| Compound | Symmetry | Method | Result |
|---|---|---|---|
| rock-salt PbSe | - | RPBE | unit-cell volume 248.3 Å³; number of formula units Z 4 |
| HfTi₂Se₆ | C2/m | DFT-r2SCAN | unit-cell volume (Z = 2) 437.2 Å³; volume per atom 24.29 Å³ |
| LaNiAl | P6̄2m | DFT-r2SCAN | unit-cell volume 180.3 Å³; number of atoms in the cell 9 |
| Zr₃NbN₄ | C2/m | DFT-r2SCAN | unit-cell volume (Z = 2) 187.7 Å³; volume per atom 11.73 Å³ |
| HgI₂Br₈ | C2/m | r2SCAN+rVV10 | unit-cell volume 779.7 Å³; number of atoms in the cell 22 |
| Sr₂LiAgTe₂F₂ | P4̄m2 | PET-MAD-S 1.6 (machine-learned potential) | unit-cell volume 180.1 Å³; number of atoms in the cell 8; volume per atom 22.52 Å³ |
| Bi₂TiAlO₆ | P4/mmm | MACE-MPA-0 (machine-learned potential) | unit-cell volume 117.6 Å³; number of formula units Z 1 |
| pyrite-type PdS₂ | - | optB88-vdW | unit-cell volume 212.1 Å³; number of atoms in the cell 12 |